First-principles data

* Ba3CdRuO6 (No. 167): DFT (r2SCAN) magnetic moment 0.2 μB per atom
* C9H9N3O2 (No. 2): r2SCAN+rVV10 bulk over shear modulus 2.37, longitudinal sound speed 3.88 km/s, transverse sound speed 2.02 km/s, mean sound speed 2.26 km/s, Debye temperature 325 K, minimum lattice thermal conductivity 1.0 W/(m K)
* La2ScRh3Sb4 (No. 115): DFT (r2SCAN) formation energy -1.0 eV per atom
* Y3C4 (No. 128), T = 300 K: DFT (r2SCAN) (remark: metallic, and in good metals electrons carry most of the heat; the lattice part leaves out scattering by electrons, so may be too high) lattice thermal conductivity (a) 3.9 W/(m K), lattice thermal conductivity (b) 3.9 W/(m K), lattice thermal conductivity (c) 2.5 W/(m K)
* MgCd2SSe2 (No. 156): PET-OMat-S (machine-learned potential) volume 22 Å³ per atom
* Cu2CdSnSe3S (No. 8): DFT (r2SCAN) elastic constant (C46) -0.2 GPa
* (C4H8N10)Cl2·2H2O (No. 2): r2SCAN+rVV10 distance to the next valence band 0.27 eV
* Zr4GeP (P4/mcc): DFT (r2SCAN) interband ε2 (3 eV) 15, interband ε2 (5 eV) 11
* Li4MgSi2 (No. 166): r2SCAN+rVV10 formation energy -0.2 eV per atom
* B8 BaO, Na_Ba defect, in the growth environment that most promotes this defect: r2SCAN with HSE06 band edges (remark: further charges may be stable) formation energy with Fermi level at valence band top (charge +1) 0.51 eV
* Na3Ca2OsO6 (C2/m): hybrid DFT (HSE06) calculated band gap 3.0 eV
* K2TeI6 (No. 14), Vac_K defect: r2SCAN+rVV10 with HSE06 band edges (remark: further charges may be stable) emission width at 300 K (electron capture at charge 0) 0.53 eV
* double perovskite Sr2AlTaO6 (Fm-3m), -1.2% uniaxial strain along [001]: BEEF-vdW (remark: without LO-TO splitting) highest zone-center phonon 836 cm⁻¹
* CsK2SbF6 (R3): r2SCAN shifted to the HSE06 gap refractive index at long wavelengths 1.52, electronic permittivity 2.32, refractive index at 589 nm 1.54, birefringence at long wavelengths 0.030, birefringence at 589 nm 0.033, Abbe number 43
* TiNi4Ir (No. 216): DFT (r2SCAN) plasma frequency 2.87 eV, rms Fermi velocity 2.21 ×10⁵ m/s, resistivity times mean free path 14.6 ×10⁻¹⁶ Ω m², spin polarisation of current 14 %
* AgCuAl (I4mm): PET-OMAD-S (machine-learned potential) volume 14 Å³ per atom
* C9H10F6O5 (No. 4): r2SCAN+rVV10 electrons per atom (filled shells, F 2p) 5.3, band centre from the valence band top (filled shells, F 2p) -5.43 eV
* La2Pt4Ga3Sn (P-4m2): DFT (r2SCAN) mean Bader basin volume (La) 21.4 Å³, mean Bader basin volume (Pt) 24.6 Å³, mean Bader basin volume (Ga) 14.2 Å³, mean Bader basin volume (Sn) 19.0 Å³
* Li2ZrCl6 (No. 148): SevenNet-l3i5+D3(BJ) (machine-learned potential) formation energy -1.9 eV per atom
* Ba2NdMoO6 (No. 12): r2SCAN+U Curie Weiss temperature without 4f moments -52 K
* Ti2Te (No. 139): DFT (r2SCAN) formation energy -0.5 eV per atom
* Rb3FeS3 (P21/c), at 300 K: r2SCAN+rVV10 lattice thermal conductivity (a) 0.41 W/(m K), lattice thermal conductivity (b) 0.37 W/(m K), lattice thermal conductivity (c) 0.38 W/(m K)
* Cu3GaAl2Se6 (11-2) surface (No. 5), 3 Cu termination above 3 Se, 3 Cu, 3 Se and Ga2Al, from the bulk band edges: hybrid DFT (HSE06) surface electron affinity 3.8 eV
* MgPb4SeTe4 (No. 44), using the MgHg4SeTe4 cell parameters: DFT (PBEsol) lowest optical phonon at the zone centre (negative if imaginary) -65.50 cm⁻¹